rubidium tetrachlorocadmate (Rb₂CdCl₄) (I4/mmm)
functional: r2SCAN+rVV10
remark: has imaginary modes
maximum imaginary frequency in the phonon spectrum (given as negative): -25 cm-1
phonon cutoff frequency: 303 cm-1
highest Γ-point LO phonon wavenumber: 293 cm-1

ZnNi₄O₈ (R3̄m)
functional: r2SCAN+U
m*_DOS (electrons): 2.1 m0
effective density of states at the conduction band edge at 300 K: 7.8e+19 cm^-3
energy offset of the next same-spin conduction band: 0.00 eV
effective mass (holes): 1.1 m0
hole density-of-states effective mass: 2.3 m0
valence band effective density of states N_v at 300 K: 8.9e+19 cm^-3